Bi₂STeBr₂ [P3m1, trigonal] by PET-MAD-S 1.6+D3(BJ) (machine-learned potential) -> elastic constant C44 10.16 GPa, Poisson's ratio (Hill average) 0.258
Cd₆S₂Se₃Te [P3m1, trigonal] by DFT-PBEsol -> elastic constant C44 12.65 GPa, Poisson's ratio (Hill average) 0.370, longitudinal speed of sound in a polycrystal 3.609 km/s, transverse speed of sound in a polycrystal 1.638 km/s, elastic Debye temperature 181.3 K
HfLuN₂ [R-3m, rhombohedral] by PET-OMat-S (machine-learned potential) -> elastic constant C44 167.8 GPa, Poisson's ratio (Hill average) 0.209, longitudinal speed of sound in a polycrystal 5.738 km/s, transverse speed of sound in a polycrystal 3.479 km/s, elastic Debye temperature 494.7 K
GaNi₆Mn [P4/mmm, tetragonal] by SevenNet-0 (machine-learned potential) -> elastic constant C44 71.99 GPa, Poisson's ratio (Hill average) 0.349, longitudinal speed of sound in a polycrystal 4.955 km/s, transverse speed of sound in a polycrystal 2.388 km/s, elastic Debye temperature 356.6 K
NaLiMgS2 [P3m1] by PET-OMat-S (machine-learned potential) -> elastic constant C44 17.11 GPa, Poisson's ratio (Hill average) 0.266, longitudinal speed of sound in a polycrystal 5.645 km/s, transverse speed of sound in a polycrystal 3.187 km/s, elastic Debye temperature 389.6 K
Ba₂SeH₂ [I4/mmm, tetragonal] by PET-OMAD-S (machine-learned potential) -> elastic constant C44 13.98 GPa, Poisson's ratio (Hill average) 0.323, longitudinal speed of sound in a polycrystal 3.279 km/s, transverse speed of sound in a polycrystal 1.677 km/s, elastic Debye temperature 195.9 K
NiCo₂Ir₁₂ [I4/m, tetragonal] by PET-OMat-S (machine-learned potential) -> elastic constant C44 213.1 GPa, Poisson's ratio (Hill average) 0.249, longitudinal speed of sound in a polycrystal 5.172 km/s, transverse speed of sound in a polycrystal 2.990 km/s, elastic Debye temperature 411.7 K
BeHgMgS₃ [P3m1, trigonal] by PET-MAD-S 1.6+D3(BJ) (machine-learned potential) -> elastic constant C44 15.99 GPa, Poisson's ratio (Hill average) 0.354, longitudinal speed of sound in a polycrystal 4.577 km/s, transverse speed of sound in a polycrystal 2.173 km/s, elastic Debye temperature 266.0 K
HgCuAgSiSe₄ [I-4, tetragonal] by PET-OMAD-S (machine-learned potential) -> elastic constant C44 26.09 GPa, Poisson's ratio (Hill average) 0.355, longitudinal speed of sound in a polycrystal 3.717 km/s, transverse speed of sound in a polycrystal 1.763 km/s, elastic Debye temperature 206.2 K
BeAg2SiTe4 [I-42m] by MACE-MPA-0 (machine-learned potential) -> elastic constant C44 17.05 GPa, Poisson's ratio (Hill average) 0.351, longitudinal speed of sound in a polycrystal 3.340 km/s, transverse speed of sound in a polycrystal 1.601 km/s, elastic Debye temperature 174.7 K
ScTe₄ [P4/mcc, tetragonal] by DFT-PBEsol -> elastic constant C44 11.81 GPa, Poisson's ratio (Hill average) 0.226, longitudinal speed of sound in a polycrystal 3.060 km/s, transverse speed of sound in a polycrystal 1.821 km/s, elastic Debye temperature 193.2 K
SnCuPd₂ [P4/mmm, tetragonal] by PET-OMat-S (machine-learned potential) -> elastic constant C44 58.01 GPa, Poisson's ratio (Hill average) 0.348, longitudinal speed of sound in a polycrystal 4.330 km/s, transverse speed of sound in a polycrystal 2.092 km/s, elastic Debye temperature 279.1 K
SnLa₂BaO₆ [R3, rhombohedral] by MACE-MPA-0 (machine-learned potential) -> elastic constant C44 30.05 GPa, Poisson's ratio (Hill average) 0.340, longitudinal speed of sound in a polycrystal 4.863 km/s, transverse speed of sound in a polycrystal 2.396 km/s, elastic Debye temperature 308.7 K
SrRhO [P42/mmc] by SevenNet-l3i5 (machine-learned potential) (remark: doubtful: it relaxed to a cell whose proportions differ from the given one's by over 8%) -> elastic constant C44 19.85 GPa, highest zone-centre vibration of the computed cell 705.4 cm⁻¹, Poisson's ratio (Hill average) 0.334, longitudinal speed of sound in a polycrystal 4.312 km/s, transverse speed of sound in a polycrystal 2.153 km/s, elastic Debye temperature 270.9 K
TlCuS₂ [P-4m2, tetragonal] by DFT-PBEsol -> elastic constant C44 30.28 GPa, Poisson's ratio (Hill average) 0.352, longitudinal speed of sound in a polycrystal 3.905 km/s, transverse speed of sound in a polycrystal 1.868 km/s, elastic Debye temperature 223.9 K
Al₂Cd₃Te₆ [R3, rhombohedral] by MACE-MPA-0 (machine-learned potential) -> elastic constant C44 11.10 GPa, Poisson's ratio (Hill average) 0.281, longitudinal speed of sound in a polycrystal 2.860 km/s, transverse speed of sound in a polycrystal 1.577 km/s, elastic Debye temperature 158.5 K
RbBrF [I4/mmm] by DFT-r2SCAN -> elastic constant C44 4.06 GPa, Poisson's ratio (Hill average) 0.328, longitudinal speed of sound in a polycrystal 3.000 km/s, transverse speed of sound in a polycrystal 1.518 km/s, elastic Debye temperature 169.4 K
La4YIn5 [P4/mmm] by PET-OMat-S (machine-learned potential) -> elastic constant C44 35.94 GPa, Poisson's ratio (Hill average) 0.344, longitudinal speed of sound in a polycrystal 3.258 km/s, transverse speed of sound in a polycrystal 1.587 km/s, elastic Debye temperature 170.6 K
AgPdPtSb [F-43m, cubic] by DFT-HSE06 -> elastic constant C44 38.14 GPa, Poisson's ratio (Hill average) 0.446
Al₂CuPd [P4/mmm, tetragonal] by MACE-MPA-0 (machine-learned potential) -> elastic constant C44 75.81 GPa, Poisson's ratio (Hill average) 0.384, longitudinal speed of sound in a polycrystal 5.269 km/s, transverse speed of sound in a polycrystal 2.290 km/s, elastic Debye temperature 321.1 K
RuMnLuGe₂ [I-4m2, tetragonal] by MACE-MPA-0 (machine-learned potential) -> elastic constant C44 51.70 GPa, Poisson's ratio (Hill average) 0.356, longitudinal speed of sound in a polycrystal 4.526 km/s, transverse speed of sound in a polycrystal 2.141 km/s, elastic Debye temperature 279.4 K
Nb₃TaHf₂N₆ [R32, rhombohedral] by SevenNet-l3i5 (machine-learned potential) -> elastic constant C44 119.8 GPa, Poisson's ratio (Hill average) 0.295, longitudinal speed of sound in a polycrystal 6.308 km/s, transverse speed of sound in a polycrystal 3.404 km/s, elastic Debye temperature 505.9 K